DFT results

With DFT (r2SCAN), we obtain for orthorhombic CaMg2GaN3 in No. 44 a maximum longitudinal thickness-mode coupling k_t² of 1.5 %, a maximum longitudinal piezoelectric charge constant of 4.3 pC/N, a highest longitudinal piezoelectric stress constant of 0.58 C/m², a maximum longitudinal piezoelectric voltage coefficient of 36.5 mV m/N, a piezoelectric d coefficient for hydrostatic loading of 0.4 pC/N and a maximum shear piezoelectric coefficient over all crystal orientations of 10.1 pC/N.